FeCu3S4 (I-42m) by BLYP => magnetic moment 2.58 μB per formula unit
VK3O4 (I-42m) by r2SCAN meta-GGA => magnetic moment 0.00 μB per formula unit
Cs2MnTeO6 (P-6m2) by r2SCAN+U => magnetic moment 0.00 μB per formula unit
YAu3P2 (Cm) by r2SCAN+rVV10 => magnetic moment 0.00 μB per formula unit
TaC2O6 (Pbam) by r2SCAN+rVV10 => magnetic moment 0.00 μB per formula unit
CuAu-type IrNb by DFT (PBEsol) => magnetic moment 0.00 μB per formula unit
BiSeBr (Pnma) by r2SCAN+D4 => magnetic moment 0.00 μB per formula unit
VMg2I6 (C2/m) by HSE12 => magnetic moment 3.00 μB per formula unit
SrNa4P2 (R-3m) by r2SCAN+rVV10 => magnetic moment 0.00 μB per formula unit
VNbTi2S8 (Pmmm) by DFT (PBE) (remark: another spin order may be lower) => magnetic moment 0.85 μB per formula unit
BaGeF6 (R-3m) by r2SCAN meta-GGA => magnetic moment 0.00 μB per formula unit
KMn5(SeO3)6 (C2/c) by r2SCAN+U => magnetic moment 0.00 μB per formula unit
CrCl2 (Pnnm) by r2SCAN+U+rVV10 => magnetic moment 0.00 μB per formula unit
Ni16Nb6Ge6Si (Fm-3m) by DFT (PBE) => magnetic moment 0.00 μB per formula unit
Al2PtCo (P2_1) by HSEsol (remark: another spin order may be lower) => magnetic moment 1.07 μB per formula unit
perovskite-type Rh3GdB by revPBE => magnetic moment 6.81 μB per formula unit